| compound | method | result |
|---|---|---|
| W-terminated tungsten carbide-type WC(0001) covered by CoAl(110) | r²SCAN+rVV10 | work of separation 4.77 J/m2; work of adhesion (capped at twice the metal surface energy) 4.77 J/m2; contact angle (CA) 38 °; interface spacing 2.22 Å |
| cubic SiC2N4(100) on a cubic BaS(100) substrate | r²SCAN+rVV10 | work of separation 1.10 J/m2; closest atomic contact across the interface 2.15 Å; interface dipole Δ 2.55 eV |
| tetragonal SnO2(110) on a tetragonal BaTe3(100) substrate | r²SCAN+rVV10 | work of separation 0.75 J/m2; closest atomic contact across the interface 1.97 Å; interface dipole Δ 0.90 eV |
| B3 BeTe(110) on a cubic GaAs(110) substrate | r²SCAN+rVV10 | work of separation 1.41 J/m2; minimum atom–atom separation across the interface 2.22 Å; interface dipole Δ -0.10 eV |